Computed values

tetragonal La4 Na1 Se5 (#87) by r2SCAN+rVV10 -> width of the energy range where the principal components of Re ε differ in sign 0.00 eV, avg. Im ε_inter for λ from 800 to 2500 nm 8.2
orthorhombic Ge1 La1 Zn3 (#63) by DFT-r2SCAN -> Re(ε) at 633 nm 2.8, imaginary part of the dielectric constant at a wavelength of 633 nm 21